F-43m AlAs(110) on F-43m GaP(110) | r2SCAN+rVV10 | work of separation: 2.06 J/m² | shortest distance across: 2.36 Å | interface dipole: -0.155 eV
CaMoO4(101) on TiNb3O6(11-20) | r2SCAN+rVV10 | work of separation: 0.70 J/m² | shortest distance across: 2.18 Å | interface dipole: -0.70 eV
Co2MnSi(211) on La2SiO5(10-1) | r2SCAN+rVV10 (remark: this method failed a lab check: work of separation) | work of separation: 1.22 J/m²
Ni2Si(100) on Li3Sb(100) | r2SCAN+rVV10 (remark: this method failed a lab check: work of separation) | work of separation: 2.00 J/m²
TaSi2(0001) on AlAsO4(0001) | r2SCAN+rVV10 (remark: this method failed a lab check: work of separation) | work of separation: 1.43 J/m²
cubic ZnS(110) on NiSi3P4(102) | r2SCAN+rVV10 | work of separation: 1.38 J/m² | shortest distance across: 2.22 Å | interface dipole: -0.80 eV
Sb2S3(100) on La2Hf2O7(110) | r2SCAN+rVV10 | work of separation: 0.63 J/m² | shortest distance across: 2.17 Å | interface dipole: 1.00 eV
BaNb4O6(001) on Cu(111), lattice match 2 | r2SCAN+rVV10 | work of separation: 1.37 J/m² | shortest distance across: 2.23 Å | contact potential: -1.54 eV
Ti(0001) on TaO2(100) | r2SCAN+rVV10 | work of separation: 4.18 J/m² | shortest distance across: 2.03 Å | contact potential: 0.466 eV
Y2Ti2O7(110) on Ga2AsP(100) [zincblende (110)] | r2SCAN+rVV10 | work of separation: 0.47 J/m² | shortest distance across: 1.98 Å | interface dipole: -1.78 eV
hexagonal YSi2(11-20) on Cs2P3(111) | r2SCAN+rVV10 (remark: this method failed a lab check: work of separation) | work of separation: 0.433 J/m²
P63/mmc PtSn(10-10) on Fm-3m ZrC(100) | r2SCAN+rVV10 | work of separation: 1.72 J/m² | shortest distance across: 2.03 Å | contact potential: 0.431 eV
SrAg5(10-10) on BaNiO3(10-10) | r2SCAN+rVV10 (remark: this method failed a lab check: work of separation) | work of separation: 1.57 J/m²
Sn(100) on a β-gallia-structured Al2O3(100) substrate | r2SCAN+rVV10 (remark: this method failed a lab check: a work of adhesion's change between two substrates) | work of separation: 0.350 J/m² | work of adhesion (at most twice the metal's surface energy): 0.354 J/m² [expt.: Sn on Al2O3: work of adhesion = 0.204 J/m² (liquid metal, at metal's melting point)]
ZrN(100) on Cu(110), lattice match 4 | r2SCAN+rVV10 | work of separation: 2.09 J/m² | shortest distance across: 2.10 Å | contact potential: -2.40 eV
R3m InSe(0001) on F-43m ZnSe(111)A | r2SCAN+rVV10 | work of separation: 0.36 J/m² | shortest distance across: 2.95 Å | interface dipole: -0.50 eV